Computed values

Calculations on ZnAl3ZrN5 [R3m] (gap: HSE06, wavelength: 589, thickness: 500) with r2SCAN with independent particles and HSE06's gap yield a spread of the onset of absorption between polarisations of 0.29 eV, an absorption coefficient at 589 nm of 0.00 per μm, a limiting solar efficiency of a film 500 nm thick of 0.1 %, an electronic permittivity by independent particles of 5.33 and a Abbe number of 19.6.

Calculations on N3NdW [Pna2_1, #33] (gap: own, wavelength: 1550, thickness: 500) with r2SCAN with independent particles and r2SCANh's gap yield a spread of the onset of absorption between polarisations of 0.13 eV, an absorption coefficient at 1550 nm of 0.00 per μm, a limiting solar efficiency of a film 500 nm thick of 17.1 % and an electronic permittivity by independent particles of 10.54.